Calculated properties

At the r2SCAN+U level, monoclinic nickel aluminate [Cm] shows a V/N of 9.3 Å³/atom.
At the DFT-r2SCAN level, orthorhombic In$_{3}$Ir$_{2}$TiZr$_{2}$ [Amm2] shows an optical reflectivity R at 450 nm of 53 %, an optical reflectivity R at 550 nm of 56 %, an optical reflectivity R at 633 nm of 61 % and an optical reflectivity R at 650 nm of 60 %.
At the DFT-r2SCAN level, cubic silver molybdate [Fd$\bar{3}$m] shows a low-frequency dielectric constant of 10.0. In the lab, it shows a static permittivity of 8.08 (ceramic, microwave frequency, sintered at 450 °C).
According to DFT-r2SCAN, monoclinic MoVSb$_{4}$ [Cm] has a V/N of 21.4 Å³/atom.
At the r2SCAN+SOC level, holes in rhombohedral calcium orthovanadate [R$\bar{3}$m] shows a Seebeck coefficient at 900 K and a carrier concentration of 1e+18 cm⁻³ of 839 μV K⁻¹, a Seebeck coefficient at 900 K and a carrier concentration of 1e+19 cm⁻³ of 641 μV K⁻¹, a Seebeck coefficient at 900 K and a carrier concentration of 1e+20 cm⁻³ of 443 μV K⁻¹ and a Seebeck coefficient at 900 K and a carrier concentration of 1e+21 cm⁻³ of 249 μV K⁻¹.
At the DFT-r2SCAN level, chalcopyrite zinc silicon nitride (temperature: 300, grain: 20) shows a lattice thermal conductivity along the c axis at 300 K (BTE, r2SCAN) of 57.89 W/(m K).
According to DFT-HSE06, tetragonal Al$_{3}$AgAs$_{2}$Te$_{2}$ [P$\bar{4}$m2] has a phonon thermal conductivity along a at 300 K from the BTE with HSE06 force constants of 4.31 W/(m K), a κ$_{L}$ along b at 300 K (BTE, HSE06) of 4.31 W/(m K), a lattice part of the thermal conductivity parallel to c at 300 K (Boltzmann transport theory, HSE06 hybrid DFT) of 1.48 W/(m K), a phonon MFP at 50% of cumulative κ$_{L}$ at 300 K from the HSE06 Boltzmann transport equation of 22.6 nm, an average isotopically pure lattice thermal conductivity at 300 K (BTE, HSE06) of 3.39 W/(m K) and a four-phonon scattering fraction for heat-carrying phonons at 300 K (BTE, HSE06) of 19.6 %.
At the DFT-r2SCAN level, tetragonal RhNi$_{3}$Y$_{2}$As$_{4}$ [P$\bar{4}$m2] shows a CIELAB lightness L* of 77, a color coordinate a* of -1, a CIE b* of 3 and a chroma in the CIE L*a*b* colour space of 4.
At the r2SCAN shifted to the HSE06 gap level, monoclinic Rb$_{4}$As$_{2}$O$_{7}$ [C2] shows a direct-transition absorption onset at α = 1 × 10⁴ cm⁻¹ of 6.12 eV, a calculated optical absorption onset relative to E$_{g}$ of 0.67 eV, a direct-transition absorption onset at α = 10 × 10⁴ cm⁻¹ of 6.59 eV, a 589 nm absorption coefficient due to k-conserving transitions of 0.00 per μm and a limiting efficiency of a 0.5-micrometre-thick solar cell based on the direct absorption spectrum of 0.0 %.
According to DFT-r2SCAN, sudburyite (palladium antimonide) has a superconducting gap parameter Δ of 0.15 meV, a relative variation of the superconducting energy gap Δ of 81 %, a London penetration depth λ$_{L}$ of 36 nm, a coherence length in the superconducting state of 870 nm, an electronic heat capacity coefficient renormalised by electron-phonon coupling of 3.1 mJ/(K² mol of formula units) and a N(E$_{F}$) for both spins of 0.42 per eV per atom.
At the DFT-r2SCAN level, tetragonal CuRuYSi$_{2}$ [I$\bar{4}$m2] shows a V/N of 15.9 Å³/atom.
According to DFT-r2SCAN, cubic AlZnAgY [F$\bar{4}$3m] has a heat of formation of -0.35 eV atom⁻¹.
At the r2SCAN+rVV10 level, Cmcm HfSi2(010) on R3m GeTe(11-20) (remark: this method failed a lab check: work of separation) shows a W$_{sep}$ of 1.85 J m⁻².
According to DFT-r2SCAN, the (411) surface of pyrochlore Bi2Sn2O7 [Fd-3m] has a surface formation energy of 1.40 J m⁻².
At the DFT-HSE06 level, CoMn5O12 [C2/m] shows a maximum magnitude of the atomic-sphere moment μ(Mn) of 2.69 μ_B and a maximum magnitude of the atomic-sphere moment μ(Co) of 1.13 μ_B.
At the DFT-r2SCAN level, monoclinic ZnAgCa$_{3}$ [P2$_{1}$/m] shows a bulk modulus K of 31 GPa.